formula  space group  method  remark  total spin moment per formula unit [μB]
intermetallic TlPb$_2$Bi  I-4m2  r2SCAN  -  0.00
intermetallic Ni$_3$Rh$_2$  Immm  OFR2  -  3.78
intermetallic ScNi$_3$Ga$_2$  P6$_3$/mmc  r2SCAN  -  0.00
K3GeTe3  C2/c  r2SCAN+rVV10  -  0.00
intermetallic IrAu$_5$  P-1  HSE06  another spin order may be lower  0.97
C$_2$N$_4$S$_2$  C2/m  rev-vdW-DF2  -  0.00
kuramite Cu$_3$SnS$_4$  -  LDA  -  0.00
Bi$_2$TiFeO$_6$ (bismuth titanium iron oxide)  Amm2  RPBE  another spin order may be lower  4.0
SnSb$_2$ (tin antimonide)  P4/nmm  r2SCAN+rVV10  -  0.00
cuprite-type Ag$_2$O  -  r2SCAN+rVV10  -  0.00
BeCN$_2$  P4$_2$/mmc  HSE06  -  0.00
L12 MnNi$_3$  Pm-3m  LDA  -  4.91
MnAlBSnO$_6$  R3  r2SCANh  another spin order may be lower  5.0
Na$_5$CeS$_4$ (sodium cerium sulfide)  Immm  r2SCAN+rVV10  -  1.0
LiCo(CN$_2$)$_2$  C2/c  r2SCAN+rVV10  -  0.00
intermetallic Ru$_2$CoPt$_4$Al  P4/mmm  LDA  not the ground state  2.35
Ba$_3$W$_2$O$_9$ (barium tungsten oxide)  R-3c  r2SCAN+rVV10  -  0.00
Mn5O8  C2/m  RPBE  other calculations of this phase find no net moment  1.00
intermetallic RhPd$_6$Ag$_7$Zn$_6$  Cm  r2SCAN  -  0.00
AgMn$_2$AlTe$_4$ (silver manganese aluminum telluride)  I-42m  r2SCAN+rVV10  -  0.00
Cs$_2$PbHf$_2$O$_6$ (cesium lead hafnium oxide)  P2$_1$/c  r2SCAN  -  0.00
CoNiSi (cobalt nickel silicide)  Amm2  r2SCAN  another spin order may be lower  0.98
LiAl$_5$P$_4$Te$_2$  Pmc2$_1$  r2SCAN  -  0.00
C10H17  P-1  r2SCAN+rVV10  -  0.00